Computed values

Q: What does r2SCAN+rVV10 give for Sn5SrTe7 [Cmcm]?
A: The states at the Fermi level per eV per atom of its element (Sr 4d) is 0.18, the states at the Fermi level per eV per atom of its element (Sn 5s) is 0.30, the states at the Fermi level per eV per atom of its element (Sn 5p) is 0.13, the states at the Fermi level per eV per atom of its element (Te 5s) is 0.012 and the states at the Fermi level per eV per atom of its element (Te 5p) is 0.52.

Task: estimate the hybrid DFT (HSE06) result for HfBa2O4 [I4/mmm].
Answer: bulk modulus 119 GPa

Task: estimate the DFT (r2SCAN) result for Ca2Ta2O7 [Cmc21].
Answer: powder d 1.14 pm/V, largest d with pump and harmonic polarised alike 1.73 pm/V and Miller ratio 0.036 pm/V

Q: What does DFT (r2SCAN) give for FeCr3Ti2 [R-3m]?
A: The magnetisation is 0.29 T and the spin polarisation at Fermi level is 34 %.

Task: estimate the DFT (r2SCAN) result for Ge migration by the vacancy mechanism in Al2O3 (corundum, on Al's site, paired with a vacancy of Al, charge -2) (remark: this method missed its lab check).
Answer: migration barrier (within the (0 0 1) plane) 2.31 eV

Q: What does hybrid DFT (HSE06) give for Zn3Ni2Mg [P6/mmm]?
A: The volume is 14.5 Å³/atom.

Q: What does DFT (r2SCAN) give for LiTa3B8 [P6/mmm]?
A: The permittivity at 633 nm (ε1) is -1.9 and the permittivity at 633 nm (ε2) is 16.

Task: estimate the OFR2 result for VTi2SSe5 [P3m1].
Answer: density of states within about 0.2 eV of the Fermi level 0.382 states/eV per atom, spin polarisation near the Fermi level 44.44 % and largest spin moment on one atom 1.224 μB